MgZnMo2N4 (Pm) / r2SCAN meta-GGA / total spin moment per formula unit: 0.00 μB
Nb5CrMn4 (P4/mmm) / vdW-DF2 / magnetic moment per formula unit: 0.01 μB
MgNi3Pd4 (P4/mmm) / r2SCAN meta-GGA (remark: the magnetic order is undecided) / total spin moment: 2.7 μB per formula unit
Zr3Co3GeSi2 (P-62m) / DFT (PBE) (remark: doubtful; other calculations of this phase find no net moment) / total magnetic moment: 0.96 μB per formula unit
Ru3RhB6 (P-6m2) / r2SCAN meta-GGA / total spin moment: 0.00 μB/formula unit
DyPt2Be3 (P6/mmm) / r2SCAN meta-GGA (remark: 4f moments left out) / net magnetic moment: 0.00 μB/formula unit
Pb2In3Cl7 (Cmc2_1) / r2SCAN meta-GGA / net moment per formula unit: 0.00 μB
NaSbO3 (Imma) / r2SCAN meta-GGA / net moment: 0.00 μB/formula unit
Fe4CoNi3 (Im-3m) / r2SCAN meta-GGA / magnetic moment: 16.29 μB per formula unit
K2ScNpS4 (P2/m) / r²SCAN+rVV10 / total spin moment: 4.0 μB per formula unit
rutile OsO2 / DFT (PBEsol) / magnetic moment per formula unit: 0.00 μB
Eu2H3F (P-3m1) / M06-SX (remark: another spin order may be lower) / net moment per formula unit: 14.00 μB
Sr4SiSe2 (P63/mmc) / r2SCAN meta-GGA / M_tot per f.u.: 0.00 Bohr magnetons
orthorhombic antiperovskite Ba3SiO / r²SCAN+rVV10 / total magnetic moment per formula unit: 0.00 μB
SrAl6Si4 (R-3c) / r2SCAN meta-GGA / total spin moment: 0.00 μB/formula unit
Pt4Zn3Al (P4/mmm) / r2SCAN meta-GGA / total spin moment per formula unit: 0.00 μB